First-principles data

r2SCAN meta-GGA predicts that monoclinic lanthanum rhodium nitride (La₆Rh₂N) [P2₁/c] has a unit cell volume of 502.9 Å³ and a number of formula units Z of 2.
GGA-PBEsol gives monoclinic Y₄RhNi intermetallic [C2/c] a unit cell volume of 574.4 Å³ and a number of atoms in the cell of 24.
HSE06 hybrid DFT predicts that ilmenite TiFeO₃ has a unit cell volume (hexagonal axes) of 313.2 Å³, a number of atoms in the cell of 30 and a volume per atom of 10.44 Å³.
MACE-MPA-0 (machine-learned potential) predicts that orthorhombic MnPd₅ intermetallic [Amm2] has a unit cell volume of 186.1 Å³ and a number of atoms in the cell of 12.
r²SCAN+rVV10 gives tetragonal barium zirconium titanium sulfide (Ba₂ZrTiS₆) [I4] a unit cell volume (20 atoms) of 469.8 Å³ and a volume per atom of 23.49 Å³.
r2SCAN meta-GGA predicts that trigonal PdTeSe [P3m1] has a unit cell volume (3 atoms) of 67.53 Å³.
MS1 gives Pb3S2Br2 [C2/m] a unit cell volume (Z = 2) of 470.4 Å³ and a volume per atom of 33.60 Å³.
HSE06+D3 predicts that MnIrSn [F-43m] has a unit cell volume (12 atoms) of 226.4 Å³ and a volume per atom of 18.87 Å³.
PBE+D3 predicts that gamma-silicon nitride has a unit cell volume (56 atoms) of 468.4 Å³ and a volume per atom of 8.364 Å³.
SevenNet-0 (machine-learned potential) predicts that hexagonal CrMnZnAl₉ intermetallic [P6̄m2] has a unit cell volume (12 atoms) of 183.3 Å³.
PET-OMat-S (machine-learned potential) gives CSi11 [P-4m2] a unit cell volume (Z = 1) of 221.9 Å³.
PET-OMat-S+D3(BJ) (machine-learned potential) predicts that monoclinic In₄Al₂Se₃S₃ [Cm] has a unit cell volume (24 atoms) of 568.1 Å³.
r2SCAN meta-GGA predicts that trigonal magnesium titanium nitride (MgTi₂N) [P3̄m1] has a unit cell volume (Z = 2) of 116.5 Å³.
r²SCAN+SOC predicts that BaSrSn2Te4 [P2/m] has a unit cell volume of 295.6 Å³ and a number of atoms in the cell of 8.
HSE06 hybrid DFT gives Cu4Fe2O5 [C2] a unit cell volume (44 atoms) of 633.6 Å³.
PET-OMAD-S (machine-learned potential) predicts that PbSiGeSn [Pmm2] has a unit cell volume (Z = 1) of 116.4 Å³ and a volume per atom of 29.10 Å³.
GGA-PBEsol gives tetragonal TaSiAs [P4/nmm] a unit cell volume of 95.10 Å³, a number of atoms in the cell of 6 and a volume per atom of 15.85 Å³.
r²SCAN+U predicts that triclinic MgMnSiO₅ [P1̄] has a unit cell volume (Z = 2) of 157.9 Å³.
r2SCAN meta-GGA gives rhombohedral Sc₂GeS [R3̄m] a unit cell volume (hexagonal axes) of 233.7 Å³ and a number of formula units Z of 3.
HSE06 hybrid DFT predicts that Mg2ZnSb2 [P3m1] has a unit cell volume (Z = 1) of 123.5 Å³.
r2SCAN meta-GGA gives TlPaTiO5 [C2/c] a unit cell volume of 554.2 Å³ and a number of atoms in the cell of 32.
GGA-PBEsol predicts that monoclinic CoCu₂Al₃ intermetallic [C2/m] has a unit cell volume of 294.5 Å³ and a number of formula units Z of 4.
SevenNet-l3i5 (machine-learned potential) predicts that rhombohedral CdSnSSe [R3m] has a unit cell volume (hexagonal axes, Z = 3) of 291.7 Å³ and a volume per atom of 24.31 Å³.
rVV10 gives triclinic C₈H₉NSe [P1̄] a unit cell volume of 391.4 Å³, a number of formula units Z of 2 and a volume per atom of 10.30 Å³.
PET-MAD-S 1.6 (machine-learned potential) gives trigonal titanium tungsten aluminum carbide (TiWAlC) [P3̄m1] a unit cell volume of 108.7 Å³ and a number of atoms in the cell of 8.
GGA-PBE gives 2H-copper indium oxide [P6₃/mmc] a unit cell volume (Z = 2) of 116.0 Å³ and a volume per atom of 14.50 Å³.
BEEF-vdW gives rhombohedral LaNiCuZn intermetallic [R3m] a unit cell volume (hexagonal axes) of 232.5 Å³ and a number of atoms in the cell of 12.
HSE06+D3(BJ) predicts that rhombohedral ZnSb₂Se [R3m] has a unit cell volume (hexagonal axes) of 325.7 Å³, a number of atoms in the cell of 12 and a volume per atom of 27.14 Å³.
r²SCAN+U gives orthorhombic beryllium aluminum titanium oxide (BeAl₂TiO₆) [Pnma] a unit cell volume of 351.6 Å³, a number of atoms in the cell of 40 and a volume per atom of 8.790 Å³.
MACE-MPA-0 (machine-learned potential) gives monoclinic Mg₈NiPd₅Cu₂ intermetallic [P2/m] a unit cell volume of 252.6 Å³ and a number of formula units Z of 1.
r²SCAN+U gives tetragonal ZnCoGeO₄ [P4₁22] a unit cell volume of 293.2 Å³, a number of formula units Z of 4 and a volume per atom of 10.47 Å³.
r2SCAN meta-GGA predicts that tetragonal LuHg₂ intermetallic [I4/mmm] has a unit cell volume (6 atoms) of 138.7 Å³.